- Y3HgSe2 (Immm): a learned potential, harmonic, at constant volume, without any electrons' part, on a structure that the potential relaxed and DFT didn't harmonic heat capacity at 298 K by a learned potential 144.0 J/(mol K)
- Rb$_{2}$BaC$_{2}$O$_{6}$ (R$\bar{3}$m): a learned potential, harmonic, at constant volume, without any electrons' part, on a structure that the potential relaxed and DFT didn't harmonic heat capacity at 298 K by a learned potential 190 J/(mol K)
- SnAlNi$_{3}$ (P2/m): PET-MAD, harmonic, at constant volume, on a structure that the potential relaxed and DFT didn't harmonic heat capacity at 298 K by a learned potential 114.5 J/(mol K)
- V$_{2}$Ga$_{4}$O$_{11}$ (P2$_{1}$3): a learned potential, harmonic, at constant volume, without any electrons' part, on a structure that the potential relaxed and DFT didn't harmonic heat capacity at 298 K by a learned potential 303 J/(mol K)